When triclinic copper gold sulfide Cu<sub>3</sub>AuS<sub>2</sub> in P1 is calculated with r2SCAN meta-GGA, the avg. Bader vol. (Cu) is 13.8 Å3, the avg. Bader vol. (Au) is 24.3 Å3 and the avg. Bader vol. (S) is 19.8 Å3.